Calculated properties

Q: What does GGA-PBEsol give for PtCo₂RuSi₂ (space group P4mm)?
A: The cell volume is 70.57 Å³, the number of formula units Z is 1 and the volume per atom is 11.76 Å³.

Q: What does r²SCAN give for Ga₃NiO₃ (space group P3̄m1)?
A: The cell volume (14 atoms) is 181.4 Å³ and the volume per atom is 12.96 Å³.

Q: What does AM05 give for rock-salt SnSb (space group Fm-3m)?
A: The cell volume (Z = 4) is 229.1 Å³ and the volume per atom is 28.64 Å³.

Task: estimate the r²SCAN result for ζ-Ta₄C₃.
Answer: cell volume (hexagonal axes) 257.8 Å³ and number of atoms in the cell 21

Q: What does GGA-PBEsol give for Sn₂Si₃C₃ (space group Pm)?
A: The cell volume is 119.3 Å³, the number of atoms in the cell is 8 and the volume per atom is 14.92 Å³.

Task: estimate the r2SCAN+rVV10 result for orthorhombic CaZrO3 (space group Pnma).
Answer: cell volume 255.9 Å³ and number of formula units Z 4

Task: estimate the LDA result for hcp Nb (space group P6₃/mmc).
Answer: cell volume (2 atoms) 35.22 Å³

Q: What does r²SCAN give for RuAu₂O₆ (space group C2/m)?
A: The cell volume is 252.7 Å³ and the number of atoms in the cell is 18.

Task: estimate the r²SCAN result for CoBaTe₃ (space group P2₁/c).
Answer: cell volume (Z = 16) 2495 Å³

Q: What does r2SCAN+rVV10 give for ReBe₂KN₄ (space group P3)?
A: The cell volume is 128.3 Å³, the number of formula units Z is 1 and the volume per atom is 16.04 Å³.

Q: What does LDA give for Cu?
A: The cell volume (4 atoms) is 43.13 Å³.

Task: estimate the r2SCAN+rVV10 result for K2PtSe2 (space group Immm).
Answer: cell volume 263.9 Å³ and number of formula units Z 2